Calculated properties

When PdIrVS4 (space group Imma) is calculated with r2SCAN, the E above hull is 95 meV atom⁻¹, the cohesive energy of the solid is 4.63 eV per atom, the electronic density of states at the Fermi level N(EF) is 0.53 per eV per atom, the unrenormalised electronic heat capacity coefficient is 8.68 mJ/(mol K²), the ρ_calc is 6.46 g/cm³ and the formation enthalpy with spin-orbit coupling is -0.668 eV per atom.
When LaMn4Sb12 (space group Im-3, cubic) is calculated with r2SCAN, the E above hull is 86 meV atom⁻¹, the cohesive energy of the solid is 3.00 eV per atom, the electronic density of states at the Fermi level N(EF) is 0.40 per eV per atom, the unrenormalised electronic heat capacity coefficient is 16.1 mJ/(mol K²), the ρ_calc is 6.89 g/cm³ and the formation enthalpy with spin-orbit coupling is -0.208 eV per atom.
When NdNi5Sn (space group P63/mmc, hexagonal) is calculated with r2SCAN, the E above hull is 6 meV atom⁻¹, the electronic density of states at the Fermi level N(EF) is 0.67 per eV per atom, the unrenormalised electronic heat capacity coefficient is 10.99 mJ/(mol K²), the ρ_calc is 9.12 g/cm³, the net non-4f magnetic moment is 0.00 μB per formula unit and the formation enthalpy with spin-orbit coupling is -0.293 eV per atom.
We ran r2SCAN on PaMn2Si2C (space group P4/mmm) and found that its E above hull is 4 meV atom⁻¹, its cohesive energy of the solid is 5.43 eV per atom, its electronic density of states at the Fermi level N(EF) is 0.59 per eV per atom, its unrenormalised electronic heat capacity coefficient is 8.28 mJ/(mol K²), its ρ_calc is 8.23 g/cm³ and its formation enthalpy with spin-orbit coupling is -0.478 eV per atom.